formula; space group; case; theory; remark; result
Y-124 (Y-124); -; -; r²SCAN; -; "avg. Bader vol. (Ba) 22.1 Å^3; avg. Bader vol. (Y) 11.9 Å^3; avg. Bader vol. (Cu) 11.2 Å^3; avg. Bader vol. (O) 12.6 Å^3"
In5NP2As2; R3m; -; MACE-MPA-0 (machine-learned potential); -; volume 25.5 Å^3/atom
NiGeF6; #163; -; r2SCAN+U; -; "single-axis rms displacement u_rms (Ni, 0 K) 0.041 Å; single-axis rms displacement u_rms (Ge, 0 K) 0.035 Å; single-axis rms displacement u_rms (F, 0 K) 0.058 Å"
BaCuSn2; #63; -; r²SCAN; -; "superconducting energy gap 0.076 meV; λL 57 nm; SC coherence length (ξ) 1200 nm; electronic specific heat coefficient γ including electron-phonon enhancement 5.8 mJ/(K² mol of formula units); DOS at EF summed over both spin channels 0.42 per eV per atom; ħω_p 4.2 eV"
Ba4Mg3Au; P4/mmm; -; r²SCAN; -; "real relative permittivity (n² − k²) at 633 nm -0.32; imaginary part of the dielectric function at 633 nm 12"
RbTlHgCl6; P312; -; HSE; -; calculated VBM–CBM gap 3.27 eV
Ca4PdPt3In2; #1; -; r2SCAN+SOC; -; average DOS within approximately ±0.4 eV of the Fermi level 0.365 states/eV per atom
Ca4Pt3Ag; #166; -; r²SCAN; -; volume 21.7 Å^3/atom
BaNd2Co2Si2; #139; -; r2SCAN+rVV10; -; ΔHf -0.52 eV/atom
ordered AlP0.75As0.25; #160; -; GGA-PBEsol; -; static dielectric constant κ 10.8
Eu3BiO7; #2; -; r²SCAN; -; "Bader partial charge averaged over Eu sites 2.09 e; Bader partial charge averaged over Bi sites 2.59 e; Bader partial charge averaged over O sites -1.27 e"
Nb2Si; #62; -; r²SCAN; -; "σ_abs/V for a small spherical nanoparticle in water at λ = 400–700 nm 12 μm²/μm³; σ_abs/V for a small spherical nanoparticle in water at λ = 700–1350 nm 4.2 μm²/μm³"
RbBi2NbSe6; #12; -; SevenNet-l3i5 (machine-learned potential); without LO-TO splitting; top zone-centre optical mode 304 1/cm
C13H9AgN4O3; #9; -; r2SCAN+rVV10; -; "avg. Bader vol. (Ag) 21.6 Å^3; avg. Bader vol. (C) 9.6 Å^3; avg. Bader vol. (O) 16.0 Å^3; avg. Bader vol. (N) 11.2 Å^3; avg. Bader vol. (H) 5.8 Å^3"
BaLa5In6; #10; -; r²SCAN; -; "modulus of elasticity in shear 19.2 GPa; Young's modulus 49.8 GPa; Poisson's ratio ν 0.29; theoretical density 6.63 g/cm³; bulk modulus (K) 39.1 GPa; universal anisotropy index (5G_V/GR + KV/KR − 6) 3.0"
Li3FeIrO5; #2; -; r2SCAN+U; -; "hole effective mass at 14° from the b axis 2.9 m0; hole mass 21° off the bc-plane normal 4.4 m0; effective hole mass along a direction tilted 3° from the normal to the a–b plane 24 m0"
VAl8; #139; -; r²SCAN; -; volume 15.7 Å^3/atom
PdCo2Ge2; #127; (100)-oriented surface, d_slab = 13.6 Å; r²SCAN; doubtful; surface energy σ 1.51 J m-2
NaCaSiO3(OH); #4; sodium-on-calcium antisite defect; r2SCAN with HSE06 band edges; further charges may be stable; FWHM at 300 K of the luminescence from electron capture by a centre of charge 0 1.00 eV
NaLiSi2O5·2H2O; C2/c; electrons; r2SCAN + spin-orbit coupling; -; "S (900 K, doping 1e+18 cm⁻³) -553 μV K⁻¹; S (900 K, doping 1e+19 cm⁻³) -356 μV K⁻¹; S (900 K, doping 1e+20 cm⁻³) -171 μV K⁻¹"
CaCu4Al8; #139; -; r2SCAN+rVV10; -; ΔHf -0.28 eV/atom
Sr2Cu5Zn4; #69; -; r²SCAN; -; "per-atom electron population of the occupied Cu(3d) states 9.8; DOS-weighted average of E − EF over occupied Cu 3d states -3.05 eV; per-atom electron population of the occupied Zn(3d) states 10; DOS-weighted average of E − EF over occupied Zn 3d states -7.44 eV"
PbSe(111) (Fm-3m) deposited on Cu2HgSiS4(010) (Pmn2_1); -; -; r2SCAN+rVV10; -; "interface separation energy 0.26 J m-2; shortest nearest-neighbour distance across the interface 3.23 Å; interface dipole -0.27 eV"
Ca2NiIr2; #71; -; r²SCAN; -; N(EF) 0.43 per eV per atom